Computed values

a-Al29.4Ta5.7La2.6O62.3
functional: r²SCAN with HSE06's shift
remark: a learned potential made the glass
theoretical Tauc bandgap E_g: 5.349 eV
RI at 633 nm: 1.800

antiperovskite K3OI(110)/orthorhombic YF3(010)
functional: r²SCAN+rVV10
work of separation per unit area: 0.19 J/m²
minimum interfacial distance: 2.61 Å
interface dipole Δ: -0.50 eV

ReB2-type ruthenium diboride (No. 194)
functional: r2SCAN
Ru 4d electron count per atom (filled states): 7.0
centre of gravity of the occupied Ru 4d states with respect to the Fermi energy: -4.52 eV
B 2p electron count per atom (filled states): 2.4
centre of gravity of the occupied B 2p states with respect to the Fermi energy: -5.89 eV

TiSnF6 (No. 15)
functional: r²SCAN shifted to the HSE06 gap
refractive index along the b axis at 589 nm: 1.75
n at 589 nm along the indicatrix axis 41° from the crystallographic c axis: 1.75
refractive index at 589 nm in a direction 27° from the a axis: 1.79

FePTe (No. 14)
functional: r2SCAN
elastic constant C46: -24.3 GPa

VMo2Se2S4 (P3m1)
functional: r²SCAN+rVV10
magnetization: 0.067 T

Ge3PbC4 (No. 6)
functional: GFN1-xTB (tight binding)
electronic density of states near the Fermi level (within about 0.2 eV): 0.304 states/eV per atom

α-lithium oxide
functional: BEEF-vdW
a-axis length: 4.650 Å
experiment: a = 4.63 Å (cF12)

LiBeP (P4/nmm)
functional: r²SCAN+rVV10
formation enthalpy: -0.66 eV/atom

WRu3Si2 (No. 123), neutral V_W defect, 24 atoms per supercell, pure elements as reference
functional: rev-vdW-DF2
remark: doubtful: it includes the strain energy of another functional's geometry
ΔE_f: 2.93 eV

Sr2MgTi3O9 (No. 123)
functional: r²SCAN+rVV10, averaged at 300 K
⟨m_h*⟩: 1.92 mₑ

RbPbTiCl6 (P1)
functional: HSE06
theoretical smallest direct band-gap energy E_g,dir: 2.74 eV
theoretical band gap with SOC: 2.65 eV

MnAg3 (110) (No. 65)
functional: r2SCAN
surface energy σ: 1.01 J/m²

ZnAl10O16 (R3m), Zn on Al's site, site 3a at 0 0 0.62
functional: r²SCAN with HSE06 band edges
remark: further charges may be stable
emission bandwidth at 300 K for electron capture by a center of charge 0: 0.80 eV

KNaFe2Cl8 (No. 12)
functional: r²SCAN+U+rVV10
theoretical bandgap energy: 2.77 eV

AgAuF6 (No. 149)
functional: r2SCAN
centre of the most intense infrared absorption band: 559 cm-1
intensity of the strongest infrared line: 538 km/mol
total integrated IR intensity: 1242 km/mol
ω_LO,max: 595 cm-1

cubic cesium silver antimony chloride, using the r2SCAN-rVV10 relaxed structure
functional: G0W0@r²SCAN
theoretical smallest direct band-gap energy E_g,dir: 3.87 eV

Ba2Sr2AsBiO (No. 44)
functional: PBEsol
remark: doubtful
average high-frequency dielectric constant: 9.732
long-wavelength index of refraction (isotropic average): 3.120

Cs2Sr(CO3)2 (No. 166)
functional: r²SCAN shifted to the HSE06 gap
long-wavelength limit of the optical refractive index n_∞: 1.63
ion-clamped dielectric constant: 2.64
real part of the complex refractive index at 589 nm: 1.64
birefringence Δn at long wavelengths: 0.131
birefringence at 589 nm: 0.139
Abbe number: 61

Pr2OCl3 (No. 12)
functional: r²SCAN+rVV10
shear modulus of elasticity: 21 GPa
Young's modulus (Y): 54 GPa

OsTlOCl4, two-dimensional crystal
functional: r2SCAN
electronic density of states near the Fermi level (within about 0.4 eV): 0.502 states/eV per atom

ruthenium diselenide (201) (No. 205)
functional: r²SCAN+rVV10
surface energy σ: 1.64 J/m²

hexagonal Pt2B(0001)/trigonal TiTe2(0001)
functional: r²SCAN+rVV10
work of separation per unit area: 1.22 J/m²
minimum interfacial distance: 2.68 Å
contact potential difference Φ(Pt2B) − Φ(TiTe2): 0.39 eV

C19H13N (No. 2)
functional: r²SCAN+rVV10
effective hole mass along a direction 5° from the a axis: 1.1 mₑ
effective hole mass along a direction tilted 7° from the normal to the a–b plane: 7.9 mₑ
hole mass m_h at 6° off the b-axis: 21 mₑ